{"compound": "rhombohedral AgAsF6", "space_group": "#148", "method": "r2SCAN shifted to the HSE06 gap", "onset of direct absorption at 1 per μm [eV]": 4.92, "calculated onset above band gap [eV]": 0.43, "onset of direct absorption at 10 per μm [eV]": 6.14, "direct absorption at 589 nm [per μm]": 0.00, "efficiency of an ideal solar cell 0.5 μm thick by direct absorption [%]": 0.0}
{"compound": "orthorhombic V2RuIr", "space_group": "#71", "method": "r2SCAN + spin-orbit coupling", "orbital moments (spins along c, V) [μB]": 0.014, "orbital moments (spins along c, Ru) [μB]": -0.003, "orbital moments (spins along c, Ir) [μB]": -0.003, "orbital moments (spins along b, V) [μB]": 0.000, "orbital moments (spins along b, Ru) [μB]": 0.004}
{"compound": "rhombohedral Y2MnFe", "space_group": "#160", "method": "r2SCAN + spin-orbit coupling", "orbital moments (spins along a, Fe) [μB]": 0.049}
{"compound": "PbErInCl6", "space_group": "P-31c", "method": "r2SCAN+rVV10", "nearest neighbours (Er–Cl) [Å]": 2.61, "nearest neighbours (Pb–Cl) [Å]": 2.89, "nearest neighbours (In–Cl) [Å]": 3.14}